crystal & symmetry & method & remark & result \\
\hline
cubic Al20V2La & Fd-3m & r2SCAN+D4 & - & volume of the conventional unit cell (184 atoms) 3008 Å³; volume per atom 16.35 Å³ \\
C14 ScMn2 & P63/mmc & DFT (PBE) & - & volume of the unit cell (12 atoms) 168.1 Å³; volume per atom 14.01 Å³ \\
cubic VBiO4 & P-43m & DFT (r2SCAN) & - & cell volume V (Z = 4) 410.6 Å³ \\
rhombohedral MgSrSe2 & R3m & DFT (PBEsol) & - & unit cell volume (hexagonal axes) 295.9 Å³; number of formula units Z 3; volume per atom 24.66 Å³ \\
orthorhombic ordered Mg0.5Zn0.5O & Pmm2 & rigid-ion Morse (force field) & - & unit-cell volume (12 atoms) 111.5 Å³; volume per atom 9.288 Å³ \\
orthorhombic TaZn2N3 & Cmc21 & DFT (r2SCAN) & - & volume of the unit cell 301.9 Å³; number of atoms in the cell 24 \\
trigonal B2Al4N3As3 & P3m1 & vdW-DF2 & - & cell volume V (12 atoms) 186.4 Å³; volume per atom 15.53 Å³ \\
CaWO4 & I41/a & DFT (PBE) & - & unit cell volume (24 atoms) 323.7 Å³ \\
monoclinic GeP & - & r2SCAN+rVV10 & - & unit cell volume 513.1 Å³; number of formula units Z 12; volume per atom 21.38 Å³ \\
tetragonal BiZn3 & I4/mmm & DFT (r2SCAN) & - & cell volume 157.9 Å³; number of formula units Z 2 \\
trigonal NbNa2I6 & P321 & r2SCAN+rVV10 & - & unit cell volume 1007 Å³; number of formula units Z 3 \\
Ti2In2N & R-3m & OFR2 & - & volume of the conventional unit cell (hexagonal axes) 242.6 Å³; number of formula units Z 3; volume per atom 16.17 Å³ \\
cubic InPtMg & F-43m & DFT (r2SCAN) & - & unit cell volume (Z = 4) 252.1 Å³; volume per atom 21.01 Å³ \\
rhombohedral Zr2PSe2 & R-3m & DFT (r2SCAN) & - & unit cell volume (hexagonal axes) 346.6 Å³; number of formula units Z 3 \\
RbN2 & I4/mmm & DFT (LDA) & - & volume of the conventional unit cell 115.8 Å³; number of formula units Z 2 \\
orthorhombic NiNb2 & Fmmm & HSEsol & - & volume of the conventional unit cell 178.4 Å³; number of formula units Z 4; volume per atom 14.87 Å³ \\
rock-salt AlAs & - & vdW-DF3-opt1 & - & volume of the conventional unit cell (8 atoms) 147.0 Å³; volume per atom 18.37 Å³ \\
hexagonal MoTiN2 & P-6m2 & DFT (PBE) & - & unit cell volume 39.70 Å³; number of formula units Z 1 \\
orthorhombic Mo3V5 & Cmmm & SevenNet-0 (machine-learned potential) & doubtful: it relaxed to a cell whose proportions differ from the given one's by over 8% & cell volume V 229.9 Å³; number of formula units Z 2; volume per atom 14.37 Å³ \\
tetragonal SnHf2GeO8 & I-4m2 & DFT (PBEsol) & - & conventional cell volume (24 atoms) 294.9 Å³; volume per atom 12.29 Å³ \\
tetragonal V4ZnCoO8 & I-4 & PBE+U & - & conventional cell volume 313.9 Å³; number of formula units Z 2 \\
hexagonal GaTe & P63/mmc & HSE06+D3 & - & cell volume V (8 atoms) 230.4 Å³ \\
tetragonal NaKS & P4/nmm & DFT (PBEsol) & - & volume of the conventional unit cell 165.2 Å³; number of atoms in the cell 6; volume per atom 27.53 Å³ \\
Al2Te2Se & Imm2 & r2SCAN+rVV10 & - & conventional cell volume 298.0 Å³; number of atoms in the cell 10 \\
NiBeP & F-43m & DFT (r2SCAN) & - & unit-cell volume (Z = 4) 134.6 Å³ \\
orthorhombic Er2Ba3P4S16 & Pbcn & revPBE & - & unit-cell volume 2710 Å³; number of formula units Z 4; volume per atom 27.10 Å³ \\
Pb5SnS6 & C2/m & DFT (PBEsol) & - & unit cell volume 607.2 Å³; number of atoms in the cell 24 \\
Mg4CoNiO6 & C2/m & MACE-MPA-0 (machine-learned potential) & - & cell volume 234.7 Å³; number of formula units Z 2; volume per atom 9.778 Å³ \\
rhombohedral AlGaLa2O6 & R-3 & DFT (r2SCAN) & - & unit cell volume (hexagonal axes) 340.2 Å³; number of formula units Z 3 \\
CoGeMoSe6 & P1 & r2SCAN+rVV10 & - & unit cell volume 1214 Å³; number of atoms in the cell 54 \\
tetragonal NbHfO4 & I41/a & DFT (r2SCAN) & - & conventional cell volume (24 atoms) 263.7 Å³ \\
B-Ta2O5 & C2/c & LAK & - & cell volume 342.4 Å³; number of atoms in the cell 28 \\